DFT results

Ta3V2N5 (Amm2, No. 38)
functional: r²SCAN
unit cell volume: 198.8 Å³
number of formula units Z: 2

Pt3In7 (Im-3m, No. 229)
functional: PBEsol
unit cell volume (40 atoms): 843.2 Å³
volume per atom: 21.08 Å³

ordered Ge0.25Si0.75O2 (P3m1, No. 156)
functional: rigid-ion Morse (force field)
volume of the conventional unit cell (12 atoms): 215.2 Å³

Ba6ZrO8 (Fm-3m, No. 225)
functional: r²SCAN+D3(BJ)
conventional cell volume: 1238 Å³
number of formula units Z: 4
volume per atom: 20.64 Å³

Mg2HgZnS4 (Cm)
functional: PBEsol
conventional cell volume (16 atoms): 357.7 Å³

Y11W12SbO48 (Cm, No. 8)
functional: r²SCAN+U
cell volume (Z = 2): 1892 Å³

gamma-MoC (P-6m2)
functional: PET-OMAD-S (machine-learned potential)
unit-cell volume: 20.32 Å³
number of formula units Z: 1
volume per atom: 10.16 Å³

Zr6WSb2 (P-62m)
functional: HSE06
unit-cell volume (9 atoms): 197.4 Å³

Ni10GaB3 (Fm-3m, No. 225)
functional: r²SCAN
volume of the unit cell (112 atoms): 1103 Å³
volume per atom: 9.850 Å³

Ba3AlO4F (I4/mcm, No. 140)
functional: r²SCAN
volume of the unit cell (36 atoms): 601.7 Å³

Ti3AlN (Pm-3m, No. 221)
functional: r²SCAN
unit cell volume: 69.76 Å³
number of atoms in the cell: 5

NaRbZnS2 (P3m1, No. 156)
functional: HSE06
cell volume V (Z = 1): 132.1 Å³
volume per atom: 26.42 Å³